First-principles data

| Crystal | Symmetry | Case | Method | Remark | Result |
|---|---|---|---|---|---|
| trigonal BiAgSeS | P3m1 | - | HSE06 hybrid DFT | - | density 6.783 g/cm³; mean distance to the nearest neighbour 2.674 Å; lattice constant a 4.150 Å; lattice constant c 21.07 Å; mean distance from the Bi site to its 6 nearest neighbours 2.893 Å |
| Ti2W7N10 | P4/mmm | - | r2SCAN meta-GGA | - | density 12.10 g/cm³; cohesive energy 6.70 eV/atom; states at Fermi level 0.19 per eV per atom |
| tetragonal Mg2TaIr2 | I4/mmm | - | r2SCAN meta-GGA | - | density 12.12 g/cm³; cohesive energy 5.66 eV/atom; states at Fermi level 0.417 per eV per atom |
| tetragonal ZnIn2GeN4 | I-42m | - | r2SCAN meta-GGA | - | density 6.57 g/cm³; energy above competing phases 47 meV/atom; cohesive energy 3.83 eV/atom |
| tetragonal TaZrWMo | P4mm | - | r2SCAN meta-GGA | - | density 12.97 g/cm³; mean distance to the nearest neighbour 2.813 Å; lattice constant a 3.258 Å; lattice constant c 6.654 Å; mean distance from the Zr site to its 8 nearest neighbours 2.897 Å |
| PdPtB | Fdd2 | - | r2SCAN meta-GGA | - | density 13.60 g/cm³; energy above competing phases 21 meV/atom; cohesive energy 5.62 eV/atom; states at Fermi level 0.28 per eV per atom |
| PbCrO3 | Pm-3m | - | r2SCAN+U | - | density 8.91 g/cm³ |
| trigonal Li2TiN2 | P-3m1 | - | r2SCAN meta-GGA | - | density 3.41 g/cm³; energy above competing phases 22 meV/atom; cohesive energy 4.71 eV/atom |
| triclinic ordered Ga1.5Al0.5O3 | P-1 | - | r2SCAN meta-GGA | - | density 5.42 g/cm³; energy above competing phases 4 meV/atom; cohesive energy 5.30 eV/atom |
| hexagonal Zn6FeRhO9 | P63/mmc | - | r2SCAN+U | - | density 5.90 g/cm³; energy above competing phases 24 meV/atom |
| trigonal Mg5N2S2 | P-3m1 | - | r2SCAN+rVV10 | - | density 2.82 g/cm³; energy above competing phases 114 meV/atom; cohesive energy 3.93 eV/atom |
| Al4Mo5ReN12 | Amm2 | - | r2SCAN meta-GGA | - | density 7.35 g/cm³; energy above competing phases 36 meV/atom; cohesive energy 5.77 eV/atom; states at Fermi level 0.20 per eV per atom |
| Y3NiO6 | R-3 | - | r2SCAN+U | - | density 5.22 g/cm³; energy above competing phases 74 meV/atom |
| cubic Ba2LaVO6 | Fm-3m | - | r2SCAN meta-GGA | - | density 6.119 g/cm³; mean distance to the nearest neighbour 2.158 Å; lattice constant a 8.474 Å; mean distance from the La site to its 6 nearest neighbours 2.348 Å |
| amorphous 59.3ZrO2-29.6SiO2-5.8Al2O3-5.3HfO2 (mol%) | - | - | r2SCAN+rVV10 | a learned potential made the glass | density 4.441 g/cm³; Young's modulus 104.066 GPa; mean coordination of the cations 5.439; mean bond length 1.992 Å; formation energy -3.378 eV/atom |
| monoclinic ordered ScIn0.5Al1.5Sb3 | Pm | - | r2SCAN meta-GGA | - | density 5.430 g/cm³; mean distance to the nearest neighbour 2.777 Å; lattice constant a 7.556 Å; lattice constant b 4.005 Å; lattice constant c 10.33 Å; β of the conventional cell 96.41 ° |
| amorphous Hf50Si29La21 oxide | - | - | r2SCAN+rVV10 | a learned potential made the glass | density 6.71 g/cm³ |
| tetragonal TaTiVMo5 | I4mm | - | r2SCAN meta-GGA | - | density 10.15 g/cm³; mean distance to the nearest neighbour 2.708 Å; lattice constant a 4.450 Å; lattice constant c 12.55 Å; mean distance from the V site to its 8 nearest neighbours 2.710 Å |
| amorphous As23Te77 | - | - | r2SCAN+rVV10 | - | density 5.533 g/cm³; mean coordination 2.357; mean bond length 2.732 Å; formation energy 0.122 eV/atom |
| orthorhombic CuBe2B | Pnma | - | r2SCAN meta-GGA | - | density 4.62 g/cm³; energy above competing phases 132 meV/atom; cohesive energy 4.42 eV/atom; states at Fermi level 0.10 per eV per atom |
| tetragonal ordered MgSn0.6Ge0.4P2 | I-4 | - | r2SCAN meta-GGA | - | density 3.25 g/cm³; energy above competing phases 7 meV/atom; cohesive energy 3.40 eV/atom |
| cubic TaRu3H | Pm-3m | - | r2SCAN meta-GGA | - | density 13.47 g/cm³; energy above competing phases -9 meV/atom; cohesive energy 6.04 eV/atom; states at Fermi level 0.80 per eV per atom |
| PuNiC2 | Amm2 | - | r2SCAN meta-GGA | - | density 10.69 g/cm³; energy above competing phases -12 meV/atom; cohesive energy 6.01 eV/atom; states at Fermi level 0.46 per eV per atom |
| monoclinic MgZrSe3 | P21/m | - | r2SCAN+rVV10 | - | density 4.88 g/cm³; energy above competing phases 13 meV/atom; cohesive energy 4.70 eV/atom |
| tetragonal La2Pd4SnSb3 | P-4m2 | - | r2SCAN meta-GGA | - | density 8.64 g/cm³ |
| rhombohedral Y3Pd8Zn | R3m | - | r2SCAN meta-GGA | - | density 9.03 g/cm³ |
| Hf2ZrScNb4 | Cmm2 | 2 + 2 superlattice | r2SCAN meta-GGA | - | density 8.793 g/cm³; mean distance to the nearest neighbour 2.794 Å; lattice constant a 3.376 Å; lattice constant b 5.055 Å; lattice constant c 38.28 Å; mean distance from Zr to its 14 nearest neighbours 3.253 Å |
| tetragonal Tb4Se5 | I4/m | - | r2SCAN+rVV10 | - | density 7.32 g/cm³; energy above competing phases 7 meV/atom; states at Fermi level 0.32 per eV per atom |
| triclinic Y3CuO5 | P1 | - | r2SCAN meta-GGA | - | density 5.08 g/cm³; energy above competing phases 133 meV/atom; cohesive energy 6.56 eV/atom |
| orthorhombic V4Pd3Pt | Fmm2 | - | r2SCAN meta-GGA | - | density 10.67 g/cm³; mean distance to the nearest neighbour 2.658 Å; lattice constant a 5.344 Å; lattice constant b 8.726 Å; lattice constant c 9.590 Å; mean distance from the V site to its 12 nearest neighbours 2.701 Å |
| orthorhombic Cs2RbCd12As9 | Cmmm | - | DFT (PBEsol) | - | density 6.175 g/cm³; mean distance to the nearest neighbour 2.851 Å; lattice constant a 6.330 Å; lattice constant b 18.98 Å; lattice constant c 10.63 Å; mean distance from the Cd site to its 9 nearest neighbours 3.031 Å |
| rhombohedral LaNi4 | R-3m | - | r2SCAN meta-GGA | - | density 8.43 g/cm³; energy above competing phases 26 meV/atom; cohesive energy 4.73 eV/atom; states at Fermi level 0.67 per eV per atom |